First-principles data

crystal, symmetry, functional, result
Sr5Zr3F22, "P21212, orthorhombic", r²SCAN, shear modulus 35.0 GPa; Young's modulus 91.5 GPa; Poisson ratio 0.31; density 4.63 g/cm³; hydrostatic bulk modulus 77.4 GPa; universal anisotropy index 0.61
ScAg8Zn2, "C2/m, monoclinic", r²SCAN, shear modulus 29.4 GPa; Young's modulus 80.6 GPa; Poisson ratio 0.37; density 9.26 g/cm³; hydrostatic bulk modulus 103 GPa; universal anisotropy index 2.8
SrCa2Mg2In2, "R-3m, rhombohedral", r²SCAN, shear modulus 24.4 GPa; Young's modulus 57.2 GPa; Poisson ratio 0.17; density 3.38 g/cm³; hydrostatic bulk modulus 27.8 GPa; universal anisotropy index 0.36
CoPtSi, "Pnma, orthorhombic", r²SCAN, shear modulus 74 GPa; Young's modulus 200 GPa